Calculated properties

According to HSE06+SOC, holes in the valence band of Na$_2$B$_2$O$_4$(OH)$_4$·6H$_2$O (P$\bar{1}$) (remark: The holes are so heavy that they may hop rather than move in bands, which the calculation assumes) has a peak τ-scaled power factor σS²/τ at 300 K of 3.8 ×10¹⁰ W/(m K² s), a peak τ-scaled power factor σS²/τ at 600 K of 2.5 ×10¹⁰ W/(m K² s) and a peak τ-scaled power factor σS²/τ at 900 K of 2.0 ×10¹⁰ W/(m K² s).
At the HSE06+SOC level, holes in the valence band of cubic BN shows a peak τ-scaled power factor σS²/τ at 300 K of 19 ×10¹⁰ W/(m K² s), a peak τ-scaled power factor σS²/τ at 600 K of 53 ×10¹⁰ W/(m K² s) and a peak τ-scaled power factor σS²/τ at 900 K of 94 ×10¹⁰ W/(m K² s).
According to r2SCAN+SOC, electrons as charge carriers in Ba$_2$ZnBiSb (Cmc2$_1$) (remark: The undoped crystal's own electrons and holes change the coefficient by 10 μV/K or more up to 10¹⁹ per cm³ at 600 K and up to 10¹⁹ at 900 K, and the second set's often at heavier doping and lower temperature too. Those values hang on the gap, and on giving electrons and holes the same relaxation time. r2SCAN usually makes a gap too narrow. HSE06 gives these bands a gap of 0.25 eV) has a peak τ-scaled power factor σS²/τ at 300 K of 3.7 ×10¹⁰ W/(m K² s), a peak τ-scaled power factor σS²/τ at 600 K of 11 ×10¹⁰ W/(m K² s) and a peak τ-scaled power factor σS²/τ at 900 K of 19 ×10¹⁰ W/(m K² s).
According to HSE06+SOC, electrons in PbS (Pnma) has a peak τ-scaled power factor σS²/τ at 300 K of 19 ×10¹⁰ W/(m K² s), a peak τ-scaled power factor σS²/τ at 600 K of 52 ×10¹⁰ W/(m K² s) and a peak τ-scaled power factor σS²/τ at 900 K of 87 ×10¹⁰ W/(m K² s).
According to HSE06+SOC, electrons as charge carriers in orpiment (As$_2$S$_3$) (P2$_1$/c) has a peak τ-scaled power factor σS²/τ at 300 K of 13 ×10¹⁰ W/(m K² s), a peak τ-scaled power factor σS²/τ at 600 K of 24 ×10¹⁰ W/(m K² s) and a peak τ-scaled power factor σS²/τ at 900 K of 32 ×10¹⁰ W/(m K² s).
According to HSE06+SOC, electrons in LiLa4CuO8 (Cmmm) has a peak τ-scaled power factor σS²/τ at 300 K of 9.4 ×10¹⁰ W/(m K² s), a peak τ-scaled power factor σS²/τ at 600 K of 18 ×10¹⁰ W/(m K² s) and a peak τ-scaled power factor σS²/τ at 900 K of 25 ×10¹⁰ W/(m K² s).
According to HSE06+SOC, electrons as charge carriers in Zn$_2$PdO$_4$ (Imma) has a (S²σ/τ)_max at T = 300 K subject to abs(S) ≥ 100 μV/K of 11 ×10¹⁰ W/(m K² s).
At the HSE06+SOC level, electrons in Ba6Te2Se3S (C2/m) shows a peak τ-scaled power factor σS²/τ at 600 K of 28 ×10¹⁰ W/(m K² s) and a peak τ-scaled power factor σS²/τ at 900 K of 48 ×10¹⁰ W/(m K² s).
At the HSE06+SOC level, holes in the valence band of Sb$_2$S$_3$ (C2/m) shows a peak τ-scaled power factor σS²/τ at 300 K of 6.9 ×10¹⁰ W/(m K² s), a peak τ-scaled power factor σS²/τ at 600 K of 20 ×10¹⁰ W/(m K² s) and a peak τ-scaled power factor σS²/τ at 900 K of 31 ×10¹⁰ W/(m K² s).
According to HSE06+SOC, holes in the valence band of CdGa$_4$Sb$_4$Se (R3m) has a peak τ-scaled power factor σS²/τ at 300 K of 2.4 ×10¹⁰ W/(m K² s), a peak τ-scaled power factor σS²/τ at 600 K of 8.0 ×10¹⁰ W/(m K² s) and a peak τ-scaled power factor σS²/τ at 900 K of 16 ×10¹⁰ W/(m K² s).
At the HSE06+SOC level, holes in the valence band of Ag$_2$HgSiSe$_2$S$_2$ (Fmm2) shows a peak τ-scaled power factor σS²/τ at 300 K of 8.5 ×10¹⁰ W/(m K² s), a peak τ-scaled power factor σS²/τ at 600 K of 22 ×10¹⁰ W/(m K² s) and a peak τ-scaled power factor σS²/τ at 900 K of 36 ×10¹⁰ W/(m K² s).
At the r2SCAN+SOC level, electrons in Ga2Si2O7 (P21/c) shows a peak τ-scaled power factor σS²/τ at 600 K of 7.3 ×10¹⁰ W/(m K² s) and a peak τ-scaled power factor σS²/τ at 900 K of 13 ×10¹⁰ W/(m K² s).